Calculated properties

Q: What does GGA-PBE give for Th3P4-type Ti3N4 (I-43d)?
A: The cell volume (Z = 4) is 257.0 Å³ and the volume per atom is 9.180 Å³.

Task: estimate the HSE result for tetragonal SnTi2O6 (P4_2/mnm).
Answer: cell volume (Z = 2) 195.5 Å³

Q: What does r2SCAN+rVV10 give for orthorhombic ScSnO4B (Pnma)?
A: The cell volume is 377.2 Å³, the number of formula units Z is 4 and the volume per atom is 13.47 Å³.

Task: estimate the HSEsol result for RbCdBr3 (Pnma).
Answer: cell volume (20 atoms) 617.4 Å³

Q: What does r2SCAN+rVV10 give for trigonal RuPoBr6 (P-31m)?
A: The cell volume (Z = 1) is 246.6 Å³ and the volume per atom is 30.82 Å³.

Q: What does r2SCAN+SOC give for hexagonal Ti5Sc (P-62m)?
A: The cell volume is 109.7 Å³ and the number of atoms in the cell is 6.

Q: What does GGA-PBEsol give for orthorhombic Mn2La3N5 (Immm) (remark: not the ground state)?
A: The cell volume (Z = 2) is 275.7 Å³.

Task: estimate the MACE-MPA-0 (machine-learned potential) result for Li9Si2Ge (Immm).
Answer: cell volume (Z = 2) 360.1 Å³ and volume per atom 15.00 Å³

Task: estimate the PET-OMat-S (machine-learned potential) result for HfZrGe2Si2 (F222).
Answer: cell volume 416.0 Å³ and number of formula units Z 4

Q: What does HSE give for tetragonal HgLi2S2 (I4/mmm)?
A: The cell volume (10 atoms) is 207.5 Å³.

Q: What does GGA-PBE give for orthorhombic MnHfP (Pnma)?
A: The cell volume is 171.5 Å³ and the number of formula units Z is 4.

Task: estimate the DFT-LDA result for theta-TaN.
Answer: cell volume (2 atoms) 20.89 Å³